DFT results

With HSEsol, we obtain for PbCdSe2 [P4/nmm, no. 129] a unit cell volume of 203.7 Å³ and a number of formula units Z of 2. With r2SCAN, we obtain for SrPb2SnTe4 [P4/mmm, no. 123] a unit cell volume (Z = 1) of 281.4 Å³ and a volume per atom of 35.18 Å³.